AlMo2 (space group P-3m1) / r²SCAN / E_hull 91 meV per atom / energy of cohesion 5.14 eV per atom / electronic density of states at the Fermi level N(EF) 0.47 per eV per atom / band value of the electronic specific heat coefficient 3.30 mJ/(mol K²) / ρ 7.91 g/cc
Sn2Ga4RhLa2 (space group I4/mmm) / r²SCAN / E_hull 79 meV per atom / energy of cohesion 4.13 eV per atom / electronic density of states at the Fermi level N(EF) 0.42 per eV per atom / band value of the electronic specific heat coefficient 8.91 mJ/(mol K²) / ρ 7.54 g/cc / formation energy with SOC -0.664 eV per atom
SnCo7FeTa3 (space group R3m) / PBEsol+DMFT / Sommerfeld coefficient γ 60.59 mJ/(mol K²)
Cu9Al4 crystal / r²SCAN / relative formation volume ΔVf/V_elements -3.79 % / enthalpy of formation -288.2 kJ/mol / energy with respect to the most stable combination of other phases -24.4 kJ/mol / modulus of elasticity in tension 203.600 GPa / B 147.4 GPa / shear modulus G 80.2 GPa
Y2HfIr4Si3 (space group P-4m2) / r²SCAN / E_hull 22 meV per atom / energy of cohesion 6.83 eV per atom / electronic density of states at the Fermi level N(EF) 0.36 per eV per atom / band value of the electronic specific heat coefficient 8.5 mJ/(mol K²) / ρ 11.41 g/cc / formation energy with SOC -1.111 eV per atom
amorphous Si54Ca27La19 oxide / r2SCAN+rVV10 (remark: a learned potential made the glass) / vibrational entropy at 300 K 2.16 k_B per atom / zero-point energy 84.2 meV per atom
Mn2GeSe4 (space group I-42m) / r2SCAN+rVV10 / entropy of lattice vibrations at 50 K 42.0 J/(mol K) / entropy of lattice vibrations at 100 K 102.9 J/(mol K) / entropy of lattice vibrations at 200 K 197.4 J/(mol K) / entropy of lattice vibrations at 298 K 261.1 J/(mol K) / entropy of lattice vibrations at 600 K 379.4 J/(mol K) / entropy of lattice vibrations at 1000 K 467.6 J/(mol K)
PtRu (space group P4/nmm) / PBEsol+DMFT / Sommerfeld coefficient γ 4.492 mJ/(mol K²)
Cu3Sn with 6 of 30 Cu atoms replaced by Zn / r²SCAN (remark: it fails the test of stability) / relative formation volume ΔVf/V_elements -7.95 % / enthalpy of formation 0.0189 eV/atom / energy with respect to the most stable combination of other phases 0.077 eV/atom
Cu3Pt12Fe (space group P4/mmm) / r²SCAN / E_hull 5 meV per atom / energy of cohesion 5.46 eV per atom / electronic density of states at the Fermi level N(EF) 0.87 per eV per atom / band value of the electronic specific heat coefficient 32.6 mJ/(mol K²) / ρ 18.54 g/cc / formation energy with SOC -0.162 eV per atom
Fe3MnSe4 (space group P-42m) / PBEsol+DMFT / Sommerfeld coefficient γ 98.88 mJ/(mol K²)
In3AgFe2 (space group P4/mmm) / PBEsol+DMFT / Sommerfeld coefficient γ 51.912 mJ/(mol K²)